DFT results

At the EAM (force field) level, L11 PtCu in R-3m shows a unit cell volume (hexagonal axes) of 76.86 Å³ and a number of atoms in the cell of 6.
At the r2SCAN+U level, Li4Mo5O10 in C2/m shows a cell volume of 410.0 Å³ and a number of formula units Z of 2.
At the r2SCAN+rVV10 level, Ca3PdO4 in Cmmm shows a unit cell volume (32 atoms) of 429.4 Å³ and a volume per atom of 13.42 Å³.
At the HSE06 level, Ba2Sr2Bi2O in I4/mmm shows a unit cell volume of 490.7 Å³ and a number of atoms in the cell of 14.
At the r2SCAN level, KBiP2S6 in P2_1 shows a volume of the unit cell (Z = 2) of 501.8 Å³ and a volume per atom of 25.09 Å³.
According to r2SCAN, YSi (yttrium monosilicide) in P2_1/m has a unit cell volume (Z = 20) of 868.8 Å³ and a volume per atom of 21.72 Å³.
According to HSE06, Be3WN4 in P-43m has a unit cell volume of 70.96 Å³ and a number of atoms in the cell of 8.
According to HSE06, ZnHg3Te4 in P-43m has a cell volume V of 268.7 Å³ and a number of atoms in the cell of 8.